DFT results

r2SCAN meta-GGA predicts that scheelite-type SmAsO$_{4}$ has a unit cell volume of 297.1 Å³, a number of formula units Z of 4 and a volume per atom of 12.38 Å³.
r2SCAN meta-GGA predicts that CuScSeS [P3m1, no. 156] has a cell volume V of 77.00 Å³, a number of atoms in the cell of 4 and a volume per atom of 19.25 Å³.
DFT-LDA predicts that LiTiRhSn [F$\bar{4}$3m, no. 216] has a unit cell volume (Z = 4) of 234.0 Å³.
HSE06 hybrid DFT gives MgAlAsTe [Pca2$_{1}$, no. 29] a cell volume (Z = 4) of 442.4 Å³.
PBE+D3 gives 3C-Ag a cell volume of 67.56 Å³ and a number of atoms in the cell of 4.
DFT (PBEsol) predicts that Mg$_{2}$Zn$_{2}$SiGeO$_{8}$ [Imm2, no. 44] has a unit cell volume of 277.1 Å³ and a number of formula units Z of 2.
r²SCAN+rVV10 gives C$_{12}$H$_{8}$N$_{2}$O$_{4}$Se [C2/c, no. 15] a cell volume V (Z = 4) of 1112 Å³ and a volume per atom of 10.30 Å³.
HISS+SOC predicts that NbV$_{2}$Sb [Ama2, no. 40] has a volume of the conventional unit cell of 253.5 Å³ and a number of atoms in the cell of 16.
r²SCAN+D3(BJ) gives NbS$_{2}$F$_{2}$ [P$\bar{1}$, no. 2] a unit cell volume (Z = 2) of 165.8 Å³.
r²SCAN+rVV10 predicts that SrP$_{2}$O$_{4}$F$_{4}$ [C2/c, no. 15] has a unit cell volume of 520.1 Å³ and a number of atoms in the cell of 44.
MACE-MPA-0 (machine-learned potential) predicts that TlVTe$_{3}$ [C222$_{1}$, no. 20] has a cell volume (20 atoms) of 625.7 Å³ and a volume per atom of 31.28 Å³.
r²SCAN+rVV10 gives EuPaAs$_{2}$ [R$\bar{3}$m, no. 166] a unit cell volume (hexagonal axes, Z = 3) of 312.8 Å³.
DFT (PBEsol) gives Mn$_{6}$GaGe [P4/mmm, no. 123] (remark: not the ground state) a unit cell volume (Z = 1) of 92.46 Å³ and a volume per atom of 11.56 Å³.
r2SCAN meta-GGA gives TiRh$_{2}$Ga$_{2}$ [P$\bar{3}$m1, no. 164] a unit-cell volume (5 atoms) of 79.30 Å³.
r2SCAN meta-GGA predicts that Ni2CuAgIn2 [Amm2] has a cell volume V of 207.9 Å³ and a number of formula units Z of 2.
PET-MAD-S 1.6 (machine-learned potential) gives SrMgZn$_{5}$ [I$\bar{4}$m2, no. 119] a volume of the unit cell of 258.6 Å³ and a number of atoms in the cell of 14.
revTPSS predicts that braunite (Mn$_{7}$SiO$_{12}$) has a volume of the unit cell (160 atoms) of 1670 Å³.
r2SCAN meta-GGA predicts that SrHf$_{2}$ZrN$_{4}$ [P2/m, no. 10] has a unit cell volume (8 atoms) of 103.2 Å³.
r²SCAN+D4 predicts that W$_{26}$S$_{53}$ [P1, no. 1] has a unit cell volume of 1506 Å³, a number of formula units Z of 1 and a volume per atom of 19.06 Å³.
rev-vdW-DF2 predicts that NaCd$_{2}$GaSe$_{4}$ [I$\bar{4}$2m, no. 121] has a volume of the conventional unit cell (Z = 2) of 457.6 Å³.
DFT (PBEsol) gives Fe$_{5}$Rh$_{3}$ [Im$\bar{3}$m, no. 229] a volume of the conventional unit cell (16 atoms) of 202.4 Å³ and a volume per atom of 12.65 Å³.
r²SCAN+rVV10 predicts that MgCdTe$_{2}$ [I$\bar{4}$2d, no. 122] has a unit cell volume of 543.5 Å³ and a number of formula units Z of 4.
PET-OMat-S (machine-learned potential) gives Ge$_{3}$Si$_{5}$ [Pmm2, no. 25] a unit cell volume of 172.2 Å³, a number of atoms in the cell of 8 and a volume per atom of 21.53 Å³.
r²SCAN+rVV10 gives HfSn$_{2}$O$_{4}$ [P4$_{2}$/mbc, no. 135] a volume of the conventional unit cell (28 atoms) of 473.2 Å³.